Computed values

Calculations on YCaKBr6 in P-31c with r2SCAN+rVV10 yield an ab-plane hole mass of 15 mₑ and a mh* along c of 1.3 mₑ. Calculations on LaSrLiF6 in P3 with r2SCAN yield an ab-plane hole mass of 5.7 mₑ and a mh* along c of 3.5 mₑ. Calculations on Li2CsAs in Pmmn with r2SCAN+rVV10 yield a hole effective mass along the a axis of 0.27 mₑ and a hole effective mass along b of 0.83 mₑ. Calculations on H3O7UV in P21/c with r2SCAN+rVV10 yield a hole effective mass along b of 2.6 mₑ, a mh* (6° from a) of 2.9 mₑ and a hole effective mass at 6° from the c* axis of 8.6 mₑ. Calculations on scheelite-type NaIO4 with r2SCAN yield an ab-plane hole mass of 6.9 mₑ and a mh* along c of 20 mₑ. With r2SCAN+U, we obtain for CoAsO2Cl in P21/m a hole effective mass along b of 1.5 mₑ, a hole mass mh at 13 degrees from [101] of 1.8 mₑ and a hole mass mh at 2 degrees from [10−1] of 3.7 mₑ. With r2SCAN, we obtain for Rh2Se3O9 in P63/m an ab-plane hole mass of 37 mₑ and a mh* along c of 1.5 mₑ. Calculations on TlBO2 in P41 with r2SCAN yield an ab-plane hole mass of 7.0 mₑ and a mh* along c of 1.3 mₑ.